Calculated properties

formula, symmetry, functional, average imaginary part of the interband relative permittivity (800–2500 nm)
orthorhombic lanthanum rhodium iridium boride LaRhIr2B2, Cmmm, DFT-r2SCAN, 23
SnSbTeSe2, P21/m, r²SCAN+rVV10, 9.9
tetragonal La-Ag-Zn-Al compound LaAgZnAl2, I-4m2, DFT-r2SCAN, 21
tetragonal Nb-Zn-In compound Nb2ZnIn, P4/mmm, DFT-r2SCAN, 33